DFT results

Formula & Space group & Case & Method & E$_{surf}$ [J/m^2] \\
\hline
Ti$_{3}$Au$_{2}$N$_{2}$ (0001) surface & No. 166 & - & r²SCAN & 1.05 \\
hawleyite (CdS) & - & (211)-oriented surface & r²SCAN & 0.63 \\
Lu$_{5}$Pd$_{2}$Cu (105) surface & No. 140 & - & r²SCAN & 1.25 \\
Ga$_{2}$OCl$_{4}$ (001) surface & No. 2 & - & r2SCAN+rVV10 & 0.19 \\